V<sub>2</sub>Pd<sub>9</sub>Au [No. 123] / DFT-r2SCAN / net spin moment 0.0 μ_B/atom
Ti<sub>2</sub>Ga<sub>3</sub>Al<sub>4</sub> [No. 12] / DFT-r2SCAN / ρλ figure of merit along the worst transport axis 22.6 ×10⁻¹⁶ Ω m²
Ta2Ni8Cu2Zn5Al3 [R-3m] / DFT-r2SCAN / net spin moment 0.0 μ_B/atom
Sr<sub>2</sub>Pt<sub>5</sub>Si<sub>4</sub> [No. 69] / DFT-r2SCAN / ρλ figure of merit along the worst transport axis 26.7 ×10⁻¹⁶ Ω m²
Y<sub>2</sub>GeO<sub>5</sub> [No. 12] / DFT-r2SCAN / D<sub>calc</sub> 5.31 g/cm^3 / E<sub>coh</sub> 6.42 eV per atom [lab value: Y2GeO5 (phase not stated): density = 4.83 g/cm³]
Tl<sub>2</sub>ZrCl<sub>4</sub>Br<sub>2</sub> [No. 12] / DFT-r2SCAN / one-third of the trace of the high-frequency dielectric tensor 3.798 / isotropically averaged refractive index n(λ → ∞) 1.949
half-Heusler TiFeTe / DFT-r2SCAN / Voigt–Reuss–Hill shear modulus 82.91 GPa / E<sub>Hill</sub> 211.6 GPa / stiffness matrix element C11 301.4 GPa / stiffness matrix element C12 85.61 GPa / stiffness matrix element C44 69.46 GPa
Mg<sub>4</sub>Ir<sub>2</sub>In<sub>5</sub> [No. 10], 193Ir Mössbauer parameters / DFT-r2SCAN / δ<sub>IS</sub> (Ir, rel. to Ir metal) -0.21 mm/s
Co<sub>2</sub>Ni<sub>9</sub>Zn [No. 123] / r2SCAN with spin–orbit coupling / spin magnetisation 0.89 T
AgPtRhO<sub>4</sub> [No. 74] / DFT-r2SCAN / K<sub>0</sub> 167 GPa
MgAs2O6 [P-31m], (11-20) surface, 4.8 Å film / DFT-r2SCAN / surface electron affinity 5.5 eV
a-HfAlSiO<sub>x</sub> (Hf:Al:Si = 53:27:20) / r2SCAN+rVV10 (remark: a learned potential made the glass) / ⟨Z*⟩ of Al 2.93 e / ⟨Z*⟩ of Hf 4.71 e / ⟨Z*⟩ of O -2.13 e / ⟨Z*⟩ of Si 3.43 e